MnVO4 (C2/c) by r2SCANh -> total magnetic moment 0.00 μB/formula unit
ErGa2 intermetallic (P6/mmm) by SCAN (remark: other calculations of this phase find no net moment) -> magnetic moment 2.92 μB/formula unit
RuAu6Al intermetallic (P4/mmm) by GGA-PBEsol -> total spin moment per formula unit 0.00 μB
cubic gallium monophosphide by r²SCAN -> net moment per formula unit 0.00 μB
zirconium iron hydride (ZrFeH) (Pmma) by AM05 (remark: another spin order may be lower) -> magnetic moment per formula unit 0.98 μB
Zr4W3Mo3Re2 (P-6m2) by r²SCAN -> magnetic moment 0.00 μB per formula unit
MnNi2Zn4 intermetallic (R-3m) by HSE (remark: another spin order may be lower) -> magnetic moment per formula unit 5.60 μB
W2Co3Cu (R-3m) by mBEEF (remark: another spin order may be lower) -> total spin moment 5.65 μB per formula unit
calcium zinc manganese selenide (CaZnMn4Se8) (F-43m) by GGA-PBEsol (remark: not the ground state) -> total magnetic moment 15.90 μB per formula unit
magnesium aluminum oxide (Mg3Al13O2) (P-3m1) by r²SCAN -> total magnetic moment 0.00 μB per formula unit
monoclinic Cr3Se4 (C2/m) by DFT-LDA -> magnetic moment 9.97 μB/formula unit
manganese nickel antimonide (Mn3Ni4Sb3) (Imm2) by r²SCAN -> total spin moment per formula unit 12.41 μB
Hf6MnFe5 intermetallic (Immm) by r²SCAN -> total spin moment 0.00 μB per formula unit
Pb2Rh2O7 pyrochlore by r²SCAN -> net magnetic moment 0.00 μB per formula unit
FeCoPd2Pt2 intermetallic (Amm2) by r²SCAN -> total spin moment 6.67 μB per formula unit
Os2SbP7 (P1) by r2SCAN+rVV10 -> magnetic moment per formula unit 0.00 μB
Sc8Te (I4/mmm) by GGA-PBEsol -> total magnetic moment per formula unit 0.00 μB
Zr2Ga intermetallic (I4/mcm) by BEEF-vdW -> net moment per formula unit 0.00 μB
FeRh2Ga intermetallic (P4/mmm) by WC (remark: other calculations of this phase find no net moment) -> magnetic moment 4.17 μB/formula unit
TiTaSbO6 (Cc) by HSE -> total magnetic moment per formula unit 0.00 μB
Co2NiRh intermetallic (I-4m2) by r²SCAN -> total spin moment 5.62 μB per formula unit
rubidium sodium iridium oxide (Rb3NaIr2O9) (P6_3/mmc) by r²SCAN -> net moment per formula unit 0.00 μB
FeV2S4 (C2/m) by HSE (remark: doubtful: the cell isn't fully relaxed; other calculations of this phase find no net moment) -> total magnetic moment per formula unit 8.00 μB
sodium barium tungsten oxide (Na2BaWO5) (Imm2) by r²SCAN -> net moment 0.00 μB/formula unit
Ba2CrSbO6 (Fm-3m) by r²SCAN -> total spin moment per formula unit 0.00 μB
Ba2IrNiO6 (Fm-3m) by optB86b-vdW (remark: other calculations of this phase find no net moment) -> magnetic moment 4.97 μB per formula unit
MnPt2 intermetallic (I4_1/amd) by r²SCAN -> net moment 0.00 μB/formula unit
SrPbRu2O6 (I-42m) by GGA-PBEsol (remark: another spin order may be lower) -> magnetic moment 3.38 μB/formula unit
Cs3Cu2AlSn2S8 (P422) by HSE -> net magnetic moment 0.00 μB/formula unit
Y(CO3)(OH)·H2O (P21) by r2SCAN+rVV10 -> total spin moment per formula unit 0.00 μB
chromium gallium silicide (Cr4Ga13Si4) (F-43m) by GGA-PBE (remark: another spin order may be lower) -> total spin moment 2.04 μB per formula unit
Li4Mg2AlSi (P-4m2) by r²SCAN -> total spin moment 0.00 μB per formula unit